First-principles data

lithium aluminate (LiAlO2) (I-42d)
functional: AFQMC on cohesion (against r2SCAN)
change in cohesive energy on going from DFT to auxiliary-field QMC: 0.03 eV per atom

CuAl2AsSe2 (I-4m2)
functional: AFQMC on cohesion (against r2SCAN)
change in cohesive energy on going from DFT to auxiliary-field QMC: 0.03 eV per atom

RbAl(SeO4)2 (P-3)
functional: AFQMC on cohesion (against r2SCAN)
change in cohesive energy on going from DFT to auxiliary-field QMC: 0.00 eV per atom